[r2SCAN] Ba1 Ga1 Pt2 Si1 (P4/nmm, tetragonal): ε′(633 nm) = -4.4, imaginary permittivity ε″ at 633 nm = 12
[r2SCAN] Er1 Pd1 Zn1 (P-62m, hexagonal): ε′(633 nm) = -8.3, imaginary permittivity ε″ at 633 nm = 12
[r2SCAN] CaSc2Pd2 (P4/mbm): ε′(633 nm) = -4.6, imaginary permittivity ε″ at 633 nm = 10
[r2SCAN] Hf4 N2 P1 Sn1 (P-6m2, hexagonal): ε′(633 nm) = 2.3, imaginary permittivity ε″ at 633 nm = 21
[r2SCAN] Ba2 Mg2 Zn3 (C2/m, monoclinic): ε′(633 nm) = -8.4, imaginary permittivity ε″ at 633 nm = 18
[r2SCAN] Ag1 Al1 Ir1 La2 (P21/m, monoclinic): ε′(633 nm) = -2.1, imaginary permittivity ε″ at 633 nm = 16
[r2SCAN] Ni8 Sc1 Zr3 (R3m, rhombohedral): ε′(633 nm) = -15, imaginary permittivity ε″ at 633 nm = 27
[r2SCAN] C3 Nb2 Sc2 (C2/m, monoclinic): ε′(633 nm) = 3.3, imaginary permittivity ε″ at 633 nm = 11